We ran a learned potential, at 300 K with vibrations, on a structure that the potential relaxed and DFT didn't on Nd4N3H (space group Pm-3m) and found that its volume at room temperature from a machine-learned potential including vibrational effects is 16.52 Å³/atom. When Li2Tm2Ag4Zn (space group C2/m) is calculated with a learned potential, at 300 K with vibrations, on a structure that the potential relaxed and DFT didn't, the volume at room temperature from a machine-learned potential including vibrational effects is 18.73 Å³/atom. When thenardite-type cadmium orthosilicate is calculated with a learned potential, at 300 K with vibrations, on a structure that the potential relaxed and DFT didn't, the volume at room temperature from a machine-learned potential including vibrational effects is 12.42 Å³/atom. We ran a learned potential, at 300 K with vibrations, on a structure that the potential relaxed and DFT didn't on LaCo6Ni6B6 (space group R-3m) and found that its volume at room temperature from a machine-learned potential including vibrational effects is 10.12 Å³/atom. We ran a learned potential, at 300 K with vibrations, on a structure that the potential relaxed and DFT didn't on Na4MoRh6Sb6 (space group Im-3m) and found that its volume at room temperature from a machine-learned potential including vibrational effects is 18.81 Å³/atom.